| Formula | Symmetry | Theory | Result |
|---|---|---|---|
| aluminum antimonate | P21/c | MACE-MPA-0 (machine-learned potential) | volume of the unit cell 127.5 Å³; number of atoms in the cell 12 |
| Ag3W | Fm-3m | SevenNet-0 (machine-learned potential) | cell volume (Z = 4) 276.5 Å³ |